First-principles data

SrTl<sub>2</sub>Sn (No. 123) by r2SCAN, for the best-conducting or the mean polarisation → lowest plasmon excitation energy (polarization-averaged or polarized along the best-conducting direction) 10.87 eV
zinc tetracyanonickelate (ZnNi(CN)<sub>4</sub>) (No. 129) by DFT (r2SCAN) → average volume per atom 17.1 Å^3/atom